Simulation summary

Calculations on CoNbW$_{6}$Ta$_{2}$ in Amm2, orthorhombic with r2SCAN+rVV10 yield a unit cell volume (Z = 2) of 318.3 Å³. With optB88-vdW, we obtain for β-Ge3N4 in P63/m a unit-cell volume of 177.2 Å³ and a number of atoms in the cell of 14.